Hf2I3Br in P21/m
functional: r²SCAN+rVV10
volume of the unit cell: 358.9 Å³
number of formula units Z: 2

orthorhombic IrAsTe in Pca21, no. 29
functional: r²SCAN
volume of the unit cell: 239.2 Å³
number of formula units Z: 4